compound, symmetry, theory, remark, result
rhombohedral SnBi2NiO6, R3, SevenNet-0 (machine-learned potential), -, "volume of the conventional unit cell (hexagonal axes, Z = 3) 408.8 Å³"
GaInY2N4, P2/m, DFT-PBEsol, -, volume of the conventional unit cell 101.1 Å³; number of formula units Z 1
trigonal PbMg2, P-3m1, DFT-PBEsol, -, volume of the conventional unit cell (Z = 1) 74.92 Å³
tetragonal PtNi3Co2Sc6, I4mm, HISS, doubtful, volume of the conventional unit cell 403.4 Å³; number of formula units Z 2
tetragonal InPbI5, I-4, r2SCAN+rVV10, -, volume of the conventional unit cell (Z = 2) 600.0 Å³
Pb4Te2BrCl3, Cm, DFT (LDA), -, volume of the conventional unit cell 604.8 Å³; number of formula units Z 2
Ta4CO2N, P4/mmm, MACE-MPA-0 (machine-learned potential), doubtful: it relaxed to a cell whose proportions differ from the given one's by over 8%, volume of the conventional unit cell (Z = 2) 180.5 Å³; volume per atom 11.28 Å³
PtPb4, Ccce, DFT-PBEsol, -, volume of the conventional unit cell (20 atoms) 539.9 Å³
tetragonal CuLuOTe, P4/nmm, r2SCAN+D3(BJ)-ATM, -, volume of the conventional unit cell (8 atoms) 141.7 Å³
tetragonal Zr4Mg5, I4/mmm, DFT-r2SCAN, -, volume of the conventional unit cell (18 atoms) 409.8 Å³; volume per atom 22.77 Å³
orthorhombic Ga4Sc2La, Immm, DFT-r2SCAN, -, volume of the conventional unit cell (Z = 2) 304.5 Å³
Li2CoBr4, P2/m, r2SCAN+U, -, volume of the conventional unit cell (Z = 1) 161.5 Å³